Calculated properties

formula & space group & functional & extinction ratio of the wire-grid polarizer at 365 nm [dB] & WGP transmittance T at λ = 365 nm [%] \\
\hline
Pr2AgAu & P21/m & Meep, on r2SCAN & 17.3 & 62 \\
Cu2PSe3 & Imm2 & Meep, on r2SCAN & 25.6 & 66 \\